MgCd4S4Se (Imm2); GGA-PBEsol; G_VRH 16.94 GPa; Young's modulus (Voigt–Reuss–Hill average) 46.37 GPa; Hill-averaged Poisson ratio 0.369; polycrystalline longitudinal sound velocity 4.240 km s⁻¹; vt (polycrystal) 1.934 km s⁻¹
Sc2CoNi5B4 (Cmmm); MACE-MPA-0 (machine-learned potential); G_VRH 120.3 GPa; Young's modulus (Voigt–Reuss–Hill average) 300.7 GPa; highest zone-center phonon frequency of the computed cell 686.9 cm⁻¹; Hill-averaged Poisson ratio 0.250; polycrystalline longitudinal sound velocity 7.481 km s⁻¹; vt (polycrystal) 4.319 km s⁻¹
monoclinic Nb4InGa (C2/m, #12); MACE-MPA-0 (machine-learned potential); G_VRH 53.98 GPa; Young's modulus (Voigt–Reuss–Hill average) 144.6 GPa; Hill-averaged Poisson ratio 0.339; polycrystalline longitudinal sound velocity 5.141 km s⁻¹; vt (polycrystal) 2.535 km s⁻¹; Debye temperature ΘD from the average sound velocity 321.4 K
monoclinic CsTlIn2Br4 (P2/m, #10); GGA-PBEsol; G_VRH 6.23 GPa; Young's modulus (Voigt–Reuss–Hill average) 16.82 GPa; Hill-averaged Poisson ratio 0.349; polycrystalline longitudinal sound velocity 2.340 km s⁻¹; vt (polycrystal) 1.127 km s⁻¹
rhombohedral MgGeN2 (R3m, #160); GGA-PBEsol; G_VRH 69.54 GPa; Young's modulus (Voigt–Reuss–Hill average) 178.6 GPa; C11 259.8 GPa; C12 93.28 GPa; C13 59.04 GPa
orthorhombic CaHfBr6 (Pmma, #51); rVV10; G_VRH 11.49 GPa; Young's modulus (Voigt–Reuss–Hill average) 30.22 GPa; highest zone-center phonon frequency of the computed cell 231.1 cm⁻¹; Hill-averaged Poisson ratio 0.316
AuAgIn (P4/nmm); PET-OMat-S (machine-learned potential); G_VRH 7.72 GPa; Young's modulus (Voigt–Reuss–Hill average) 22.32 GPa; C11 65.98 GPa; C12 60.91 GPa; C13 63.47 GPa; C33 160.5 GPa
cubic ZrCoCuZn (F-43m, #216); MACE-MPA-0 (machine-learned potential); G_VRH 23.64 GPa; Young's modulus (Voigt–Reuss–Hill average) 66.99 GPa; C11 147.1 GPa; C12 127.8 GPa; C44 42.35 GPa; Hill-averaged Poisson ratio 0.417
tetragonal YTaAs (I4/mmm, #139); PET-OMAD-S (machine-learned potential); G_VRH 51.20 GPa; Young's modulus (Voigt–Reuss–Hill average) 133.6 GPa; C11 158.8 GPa; C12 134.6 GPa; C13 63.46 GPa; C33 189.5 GPa
Ta3Ru4Cu (Pmmm); MACE-MPA-0 (machine-learned potential); G_VRH 96.84 GPa; Young's modulus (Voigt–Reuss–Hill average) 258.1 GPa; Hill-averaged Poisson ratio 0.333; polycrystalline longitudinal sound velocity 5.281 km s⁻¹; vt (polycrystal) 2.645 km s⁻¹; Debye temperature ΘD from the average sound velocity 356.9 K
tetragonal Sc5Bi4Te (I4/mmm, #139); SevenNet-0 (machine-learned potential); G_VRH 16.99 GPa; Young's modulus (Voigt–Reuss–Hill average) 46.35 GPa; C11 73.74 GPa; C12 59.39 GPa; C13 35.80 GPa; C33 103.6 GPa
monoclinic Ba2La2O2SeS2 (C2/m, #12); GGA-PBEsol; G_VRH 20.27 GPa; Young's modulus (Voigt–Reuss–Hill average) 51.89 GPa; highest zone-center phonon frequency of the computed cell 516.6 cm⁻¹; Ba2La2O2S3–Ba2La2O2Se3 mixing energy (C2/m endmembers as reference) 18.41 meV per atom; Hill-averaged Poisson ratio 0.280; polycrystalline longitudinal sound velocity 3.578 km s⁻¹
rhombohedral WAg5 (R32, #155); GGA-PBEsol; G_VRH 42.73 GPa; Young's modulus (Voigt–Reuss–Hill average) 117.2 GPa; C11 238.2 GPa; C12 129.2 GPa; C13 101.2 GPa; C33 231.6 GPa
cubic Ag2HfSO6 (Fm-3m, #225); PET-OMat-S+D3(BJ) (machine-learned potential); G_VRH 82.71 GPa; Young's modulus (Voigt–Reuss–Hill average) 218.6 GPa; C11 334.2 GPa; C12 138.8 GPa; C44 73.99 GPa; Hill-averaged Poisson ratio 0.321
trigonal Au4Ga3Bi3 (P3m1, #156), lattice parameters set to Au4Ga3Sb3 values; PET-OMAD-S (machine-learned potential); G_VRH 8.55 GPa; Young's modulus (Voigt–Reuss–Hill average) 24.98 GPa; C11 125.1 GPa; C12 95.74 GPa; C13 92.71 GPa; C33 129.8 GPa
Sr2TlInBr2Cl4 (P1); GGA-PBEsol; G_VRH 5.57 GPa; Young's modulus (Voigt–Reuss–Hill average) 15.16 GPa; highest zone-center phonon frequency of the computed cell 216.9 cm⁻¹; Sr2TlInBr6–Sr2TlInCl6 mixing energy (R3 endmembers as reference) 0.860 meV per atom; Hill-averaged Poisson ratio 0.362; polycrystalline longitudinal sound velocity 2.575 km s⁻¹
orthorhombic Sc2Ni2Si (Immm, #71); SevenNet-l3i5 (machine-learned potential); G_VRH 42.32 GPa; Young's modulus (Voigt–Reuss–Hill average) 115.2 GPa; Hill-averaged Poisson ratio 0.361; polycrystalline longitudinal sound velocity 6.216 km s⁻¹; vt (polycrystal) 2.897 km s⁻¹; Debye temperature ΘD from the average sound velocity 389.5 K
tetragonal Zr3AgZn2 (P4mm, #99); MACE-MPA-0 (machine-learned potential); G_VRH 33.80 GPa; Young's modulus (Voigt–Reuss–Hill average) 90.11 GPa; C11 119.5 GPa; C12 62.76 GPa; C13 83.11 GPa; C33 115.1 GPa
Mg2Hf2GeO8 (C2); MACE-MPA-0+D3(BJ) (machine-learned potential); G_VRH 53.17 GPa; Young's modulus (Voigt–Reuss–Hill average) 139.9 GPa; Hill-averaged Poisson ratio 0.316; polycrystalline longitudinal sound velocity 5.512 km s⁻¹; vt (polycrystal) 2.861 km s⁻¹; Debye temperature ΘD from the average sound velocity 417.3 K
rhombohedral LaHF2 (R3m, #160); PET-MAD-S 1.6+D3(BJ) (machine-learned potential) (remark: doubtful: it relaxed to a cell whose proportions differ from the given one's by over 8%); G_VRH 27.65 GPa; Young's modulus (Voigt–Reuss–Hill average) 71.64 GPa; C11 190.5 GPa; C12 72.56 GPa; C13 34.69 GPa; C33 38.61 GPa
α-MgSO4, pressure: 5 GPa; PET-OMAD-S (machine-learned potential); G_VRH 62.56 GPa; Young's modulus (Voigt–Reuss–Hill average) 154.2 GPa; Hill-averaged Poisson ratio 0.233; polycrystalline longitudinal sound velocity 7.489 km s⁻¹; vt (polycrystal) 4.421 km s⁻¹; Debye temperature ΘD from the average sound velocity 668.0 K
monoclinic Mg2ZnN2 (C2/m, #12); PET-OMat-S (machine-learned potential); G_VRH 42.27 GPa; Young's modulus (Voigt–Reuss–Hill average) 109.5 GPa; Hill-averaged Poisson ratio 0.295; polycrystalline longitudinal sound velocity 6.482 km s⁻¹; vt (polycrystal) 3.497 km s⁻¹; Debye temperature ΘD from the average sound velocity 486.3 K
monoclinic La4MoSbSe2 (P2/m, #10); SevenNet-l3i5 (machine-learned potential); G_VRH 19.07 GPa; Young's modulus (Voigt–Reuss–Hill average) 50.64 GPa; Hill-averaged Poisson ratio 0.328; polycrystalline longitudinal sound velocity 3.453 km s⁻¹; vt (polycrystal) 1.747 km s⁻¹; Debye temperature ΘD from the average sound velocity 185.7 K
tetragonal CuAuCdSiTe4 (I-4, #82); GGA-PBEsol; G_VRH 19.70 GPa; Young's modulus (Voigt–Reuss–Hill average) 52.82 GPa; highest zone-center phonon frequency of the computed cell 336.7 cm⁻¹; Cu2CdSiTe4–Au2CdSiTe4 mixing energy (I-42m endmembers as reference) -0.862 meV per atom; Hill-averaged Poisson ratio 0.341; polycrystalline longitudinal sound velocity 3.514 km s⁻¹